Q: What does HSE give for orthorhombic Ga2SnGeS6 in Fdd2, orthorhombic?
A: The calculated band gap is 2.08 eV.